* Mn$_3$N (space group P6$_3$22): DFT (PBEsol) (remark: not the ground state) volume of the conventional unit cell 75.05 Å³, number of formula units Z 2
* ilmenite-type ZnSnO$_3$ (space group R$\bar{3}$): r²SCAN+U unit cell volume (hexagonal axes) 342.0 Å³, number of formula units Z 6, volume per atom 11.40 Å³
* Zn$_4$P$_2$Te (space group Fd$\bar{3}$m): r²SCAN+rVV10 unit cell volume (Z = 8) 1160 Å³
* YMoFe$_{11}$ (space group Imm2): DFT (PBE) volume of the conventional unit cell 336.7 Å³, number of atoms in the cell 26
* K$_6$PCl$_3$ (space group R3): r²SCAN+rVV10 volume of the unit cell (hexagonal axes) 1136 Å³, number of formula units Z 3
* orthorhombic MnP: SevenNet-l3i5 (machine-learned potential) conventional cell volume (Z = 4) 95.59 Å³, volume per atom 11.95 Å³
* Ta$_2$SiC (space group P4/mmm): MACE-MPA-0 (machine-learned potential) unit cell volume 54.67 Å³, number of atoms in the cell 4, volume per atom 13.67 Å³
* ZnPbSn$_4$N$_2$ (space group P$\bar{6}$m2): rVV10 cell volume V (Z = 1) 174.7 Å³
* Ti$_6$BeAs$_2$ (space group P$\bar{6}$2m): r2SCAN meta-GGA unit cell volume 138.2 Å³, number of atoms in the cell 9
* MoSi$_3$C$_4$ (space group P3m1): DFT (PBE) unit cell volume 88.74 Å³, number of formula units Z 1
* cubic BaF2 (space group Fm-3m): DFT (PBE) cell volume V 244.7 Å³, number of formula units Z 4
* GaAl$_5$Sb$_6$ (space group C222): DFT (PBEsol) cell volume (24 atoms) 701.3 Å³
* defect chalcopyrite ZnGa$_2$Se$_4$ (space group I$\bar{4}$): r²SCAN-L volume of the unit cell (14 atoms) 341.0 Å³
* Ni$_3$Fe (space group R$\bar{3}$m): DFT (PBEsol) conventional cell volume (hexagonal axes, 12 atoms) 126.5 Å³
* LuZrPSe (space group R3m): SCAN+rVV10 unit cell volume (hexagonal axes, Z = 3) 243.7 Å³
* LuSeF (space group P2$_1$/m): r²SCANh cell volume V 484.1 Å³, number of atoms in the cell 24